Q: What does r2SCAN+U give for MgMnF4 in P21/c?
A: The G is 39.9 GPa, the modulus of elasticity is 105 GPa, the Poisson's ratio ν is 0.32, the theoretical density is 3.59 g/cc, the K is 95.4 GPa and the universal anisotropy index A^U is 1.9.